Simulation summary

| Formula | Symmetry | System | Functional | Result |
|---|---|---|---|---|
| monoclinic Y3ScMg6 | P2_1/m | - | r2SCAN | C44 23.0 GPa; C55 20.9 GPa; C66 34.0 GPa; C15 -16.3 GPa; C25 17.1 GPa; C35 1.8 GPa |
| orthorhombic GaAl2Bi3 | Pmn2_1 | - | rVV10 | theoretical bandgap energy 0.00 eV |
| monoclinic Rb2USnS4 | P2/m | - | r2SCAN+rVV10 shifted to the HSE06 gap | zero-frequency electronic refractive index 2.38; electronic part of the relative permittivity (ε_el) 5.67; refractive index at a wavelength of 589 nm 2.62; birefringence Δn at long wavelengths 0.294; birefringence value (Δn) at λ = 589 nm 0.503; absorption threshold for vertical transitions at α = 1 μm⁻¹ 2.42 eV |
| cubic TaRhNi4 | F-43m | neutral Rh monovacancy (V(Rh)), calculated in a cell of 24 atoms | HSE06 | density of states N(E) averaged over approximately E_F ± 0.4 eV 0.594 states/eV per atom |
| cubic Be3Mn4Ge3O12Se | P-43n | - | r2SCAN+U and HSE06 | highest LO frequency of the IR-active modes 873 cm⁻¹ |
| rhombohedral SiSn | R-3m | +1% [0001] uniaxial strain, lateral dimensions fixed | r2SCAN | density of states N(E) averaged over approximately E_F ± 0.2 eV 0.188 states/eV per atom; Fermi-surface average of v_F 4.588 10⁵ m/s |
| tetragonal EuIr2Ge2 | I4/mmm | - | PBEsol | frequency of the lowest Γ-point optical mode (negative values denote imaginary frequencies) 99.96 cm⁻¹ |
| triclinic C40H24S2 | P-1 | - | r2SCAN+rVV10 | shortest C–H distance 1.08 Å; d_NN(C–C) 1.37 Å; shortest C–S distance 1.71 Å |
| trigonal Sr3Mg2Cu2As4 | P-3m1 | - | BEEF-vdW | directionally averaged hole effective mass (harmonic mean) 0.091 m_e |
| monoclinic Sn2Ge3C | Cm | neutral C monovacancy (V(C)), calculated in a cell of 30 atoms | r2SCAN+rVV10 | density of states N(E) averaged over approximately E_F ± 0.4 eV 0.235 states/eV per atom |
| orthorhombic RbLuNiO3 | Cmcm | - | r2SCAN+U | n-type DOS effective mass 7.5 m_e; electron effective density of states (Nc) at 300 K 5.2e+20 per cm³; energy difference from the first conduction band to the next with the same spin 0.00 eV; hole effective mass m_h* 3.1 m_e; density of states effective mass of holes 3.4 m_e; effective density of states in the valence band at 300 K 1.6e+20 per cm³ |
| tetragonal Rh2CuZn | P4/mmm | - | r2SCAN + SOC | spin magnetization μ₀M 0.21 T |
| tetragonal Sc5Ir4Zn | P4/mmm | - | r2SCAN | V_zz(Zn) 3.74 ×10²¹ V/m²; (V_xx − V_yy)/V_zz at the Zn site 0.00; magnitude of the Zn quadrupole coupling constant 11.0 MHz; highest nuclear quadrupole resonance frequency of zinc 3.31 MHz |
| rhombohedral zinc ferrite (ZnFe2O4) | R3m | - | r2SCAN+U | n-type DOS effective mass 3.0 m_e; electron effective density of states (Nc) at 300 K 1.3e+20 per cm³; energy difference from the first conduction band to the next with the same spin 0.00 eV; separation between the spin-up and spin-down conduction band minima 0.41 eV; hole effective mass m_h* 4.2 m_e; density of states effective mass of holes 2.1 m_e |
| tetragonal KNa2O(OH) | I4mm | N-for-O substitution (N(O)), lattice site 2a (0 0 0.36), growth environment most favourable for its incorporation | r2SCAN with HSE06 band edges | formation energy at the VBM for charge state +1 2.55 eV; formation energy at the VBM for charge state 0 2.38 eV; formation energy at the VBM for charge state -1 4.18 eV |
| Pt3AuB | R-3m | - | r2SCAN | atomic volume 14.6 Å3/atom |
| triclinic C12H16OSe2 | P-1 | - | r2SCAN+rVV10 | splitting of the top two valence bands 0.16 eV |
| Ta2Co3Au2 | R-3m | - | r2SCAN | magnetic polarization J 0.20 T; P(E_F) 9 % |
| monoclinic aluminum oxyfluoride (AlOF) | P2_1/c | - | r2SCAN | C46 -2.3 GPa |
| tetragonal HfZrFe2 | P4/mmm | - | r2SCAN + SOC | MCA constant 1.90 MJ/m³; magnetic anisotropy energy (MAE) 0.37 meV per magnetic atom |
| Y2WO6 | P212121 | interstitial O, in the growth that favours it most | r2SCAN with HSE06 band edges | formation energy at the VBM for charge state +2 -0.68 eV; formation energy at the VBM for charge state +1 0.57 eV; formation energy at the VBM for charge state 0 2.26 eV; formation energy at the VBM for charge state -1 5.01 eV; formation energy at the VBM for charge state -2 7.48 eV |
| rhombohedral RbNi(SeO4)2 | R-3 | - | r2SCAN+U | n-type DOS effective mass 9.2 m_e; electron effective density of states (Nc) at 300 K 7e+20 per cm³; energy difference from the first conduction band to the next with the same spin 1.94 eV; hole effective mass m_h* 13 m_e; density of states effective mass of holes 11 m_e; effective density of states in the valence band at 300 K 8.8e+20 per cm³ |
| monoclinic Ca6Pt3Ag | P2_1/m | - | r2SCAN | total DOS at the Fermi energy calculated with SOC 0.47 per eV per atom |
| orthorhombic Sr4Sn2Se9 | Pbam | - | HSE06 | theoretical E_g (direct) 1.58 eV; theoretical E_g^SOC 1.54 eV |